tetragonal In10NiLa2 (I4/mmm) was studied in r²SCAN, where its average Bader volume of La equals 27.4 Å3, its average Bader volume of Ni equals 17.0 Å3 and its average Bader volume of In equals 26.6 Å3.
rhombohedral Nb3C2 (R-3c) was studied in PBEsol (remark: without LO-TO splitting), where its ω_max(Γ) equals 671 cm-1.
orthorhombic AlAgLa2Te5 (Cmc2_1) was studied in r²SCAN+rVV10 shifted to the HSE06 gap, where its static refractive index n(0) equals 3.21, its clamped-ion dielectric permittivity ε(∞) equals 10.3, its optical constant n at 589 nm equals 3.75, its birefringence in the long-wavelength limit equals 0.058, its Δn at 589 nm equals 0.168 and its E_onset (direct absorption, α = 1/μm) equals 1.43 eV.
Within PBEsol, CsRbCaBr4 (I4mm) (on the lattice of CsRbCaCl4) is found to have a softest optical mode frequency at q = 0 (negative if unstable) of 29.38 cm-1, an average electronic part of the relative permittivity of 3.136, a zero-frequency electronic refractive index (directional average) of 1.771 and a birefringence n_∥ − n_⊥ relative to the optic axis of 0.004.
Ba2Pd6CuSb (C2/m) was studied in r²SCAN, where its calculated E_gap equals 0.0 eV.
Within r²SCAN, orthorhombic Ga2Ta3Hf (Fmm2) is found to have an elastic modulus c11 of 337 GPa, an elastic modulus c12 of 98.8 GPa, an elastic modulus c13 of 114 GPa, an elastic modulus c22 of 341 GPa, an elastic modulus c23 of 105 GPa and an elastic modulus c33 of 329 GPa.
Ru(0001) in contact with calcite-type MgCO3(10−14) was studied in r²SCAN+rVV10 (remark: this method failed a lab check: a work of adhesion's change between two substrates), where its separation work equals 0.670 J m-2, its effective work of adhesion min(W_sep, 2γ_metal) equals 0.670 J m-2 and its Young–Dupré contact angle equals 142 degrees.
LiH4PCO3 (P21/c) (-1.2% uniaxial strain along [010]) was studied in r²SCANh, where its calculated E_gap equals 7.4 eV.
Within r²SCAN, orthorhombic CrYB4 (Pbam) is found to have a bulk modulus B of 203 GPa.
Within r²SCAN, Al2Sn2S5 (Pna21) is found to have a maximum longitudinal piezoelectric modulus e of 0.78 C m⁻², a maximum longitudinal piezoelectric strain constant of 19.9 pC/N, a maximum shear piezoelectric coefficient d of 24.2 pC/N, a magnitude of the piezoelectric charge constant under hydrostatic pressure of 6.2 pC/N, a largest longitudinal piezoelectric voltage constant of 93.6 mV m/N and a max. thickness-mode k² of 5.9 %.
LiMoP2O7 (P21) was studied in HSE06, where its calculated E_gap equals 3.9 eV.
tetragonal CuMgSc2 (P4/mmm) was studied in r²SCAN, where its size of the Mg NMR quadrupolar coupling C_Q equals 3.50 MHz, its highest Mg NQR frequency equals 1.05 MHz, its electric field gradient V_zz at Cu equals 0.66 ×10²¹ V/m², its EFG asymmetry parameter η at the Cu site equals 0.00, its size of the Cu NMR quadrupolar coupling C_Q equals 3.51 MHz and its highest Cu NQR frequency equals 1.75 MHz.
monoclinic Ni(NH3)2C2O4 (C2/c) was studied in r²SCAN+U+rVV10, where its K/G equals 3.78, its longitudinal sound velocity equals 4.33 km/s, its shear sound velocity equals 1.91 km/s, its Debye sound velocity v_D equals 2.16 km/s, its θ_D equals 300 K and its κ_L,min equals 0.99 W m⁻¹ K⁻¹.
Within r²SCAN, harmonic, monoclinic VB3 (C2/m) is found to have a maximum phonon frequency (r2SCAN) of 906 cm-1, a lowest r2SCAN vibrational frequency among modes that double the unit cell (negative for an imaginary mode) of 191 cm-1, a r2SCAN ratio of the top to the bottom of the first phonon gap (1 if gapless) of 1 and a r2SCAN harmonic volumetric specific heat at 298 K of 3.049 MJ/(m³·K).
Within PBEsol, a neutral Mo antisite on the Al site (next to 7 Mo and 5 Nb) in monoclinic Al2Pt2Mo7Nb5 (Pm) (32-atom cell) is found to have a density of states within about 0.4 eV of the Fermi energy of 0.871 states/eV per atom.
Within HSE06, interstitial H in hexagonal Te2Se (P6_3mc) is found to have a (+/0) thermodynamic transition level above the valence band edge of 0.80 eV and a (+/0) thermodynamic transition level below the conduction band edge of 0.00 eV.
Within r²SCAN, cubic FeGdNaH6 (F-43m) is found to have an energy above the convex hull of 0.0 meV/atom, a cohesive energy (E_coh) of 3.13 eV atom⁻¹ and a ρ of 5.02 g/cc.
hexagonal Bi2CuSr6 (P-62m) was studied in r²SCAN+rVV10, where its cell volume per atom equals 37 Å³ per atom.
Within r²SCAN, AgPS (Pnma) is found to have an enthalpy of formation of -0.2 eV atom⁻¹.
tetragonal ordered Ta1.8Nb0.2O5 (I-4) was studied in r²SCAN, where its cell volume per atom equals 14 Å³ per atom.
orthorhombic MnCa3N3 (Cmcm) was studied in r²SCAN, where its ΔE to next VB (same spin) equals 0.49 eV.
orthorhombic AlMn6V5 (Immm) was studied in r²SCAN, where its electric field gradient V_zz at Al equals 0.26 ×10²¹ V/m², its EFG asymmetry parameter η at the Al site equals 0.09, its size of the Al NMR quadrupolar coupling C_Q equals 0.926 MHz and its highest Al NQR frequency equals 0.277 MHz.
NiAl(110) in contact with W-terminated tungsten carbide-type WC(0001) was studied in r²SCAN+rVV10, where its separation work equals 4.27 J m-2, its effective work of adhesion min(W_sep, 2γ_metal) equals 4.00 J m-2, its Young–Dupré contact angle equals 0 degrees and its metal–substrate distance equals 2.23 Å.
Within SevenNet-l3i5 (machine-learned potential), Ge3Si7 (Imm2) (-0.5% uniaxial strain along [010]) is found to have a softest optical mode frequency at q = 0 (negative if unstable) of 74.28 cm-1.
Within PBEsol + SOC, hexagonal Ga2NiHf6 (P-62m) is found to have an energy below which phonons contribute half of the electrical resistivity at 77 K of 7.1 meV.
Within PBEsol, LiYTe2 (P-3m1) is found to have a softest optical mode frequency at q = 0 (negative if unstable) of 93.69 cm-1, an average electronic part of the relative permittivity of 10.11 and a zero-frequency electronic refractive index (directional average) of 3.179.
orthorhombic In5ZnCa6 (Cmmm) was studied in r²SCAN, where its unscreened Drude plasma energy equals 5.46 eV, its unscreened plasma energy (minimum over polarisation directions) equals 4.55 eV, its lowest plasmon energy equals 10.76 eV, its plasmonic quality factor −ε_1/ε_2 at 633 nm equals 0.72, its fraction of incident sunlight absorbed by an opaque specimen equals 33 % and its T_lum (film thickness 10 nm) equals 36 %.
tetragonal FeMnCaC2 (I-4m2) was studied in r²SCAN, where its elastic modulus c11 equals 237 GPa, its elastic modulus c12 equals 46.7 GPa, its elastic modulus c13 equals 87.4 GPa, its elastic modulus c33 equals 163 GPa, its elastic modulus c44 equals 27.3 GPa and its elastic modulus c66 equals 148 GPa.
As measured, CdCu2GeS4 (orthorhombic, Pmn21) has a band gap of 2.05 eV. Within DD-r²SCANH with spin-orbit coupling, monoclinic CdCu2GeS4 (Pc) is found to have a calculated E_gap of 1.6 eV.
Within PBEsol, Hf3FeIr2 (P4/mmm) (-1.2% biaxial strain in the (001) plane) is found to have a cell volume per atom of 16 Å³ per atom.
monoclinic Cu2Sb (C2/m) was studied in r²SCAN+rVV10, where its volume-normalised absorption cross-section of a small spherical particle in water over 400–700 nm equals 17 μm²/μm³ and its volume-normalised absorption cross-section of a small spherical particle in water over 700–1350 nm equals 3.6 μm²/μm³.
Within r²SCAN, orthorhombic GaV11 (Immm) is found to have an electric field gradient V_zz at Ga of 0.80 ×10²¹ V/m², an EFG asymmetry parameter η at the Ga site of 0.10, a size of the Ga NMR quadrupolar coupling C_Q of 3.32 MHz and a highest Ga NQR frequency of 1.66 MHz.